- MoRh$_{2}$ in Pnma, (001) slab, 16.4 Å film: HISS (remark: doubtful: it includes the strain energy of another functional's geometry) surface energy γ 3.07 J/m^2
- B2 ClCs, (211) slab, half a layer of ClCs termination above ClCs: r²SCAN+rVV10 surface energy γ 0.29 J/m^2
- BeSi$_{5}$Sr in Cmc2$_{1}$, (010) slab: r²SCAN surface energy γ 0.99 J/m^2
- Cu$_{3}$Se$_{2}$Te$_{2}$V in Cmm2, (021) slab: r²SCAN+rVV10 (remark: may be polar) surface energy γ 0.73 J/m^2